r2SCAN with HSE06 band edges gives Cu vacancy in Cu2ZnSiSe4 (Pmn21) a transition level above valence band (0/-1) of 0.07 eV and a transition level below conduction band (0/-1) of 1.60 eV. r²SCAN gives Ti<sub>Hf</sub> in non-crystalline O<sub>0.6667</sub>Hf<sub>0.3333</sub> (avg. over sites) (remark: the same calculation in HSE06 failed its lab check; a learned potential made the glass) a transition level above valence band (+1/0) of 0.07 eV, a transition level above valence band (0/-1) of 3.34 eV and a transition level above valence band (-1/-2) of 4.30 eV.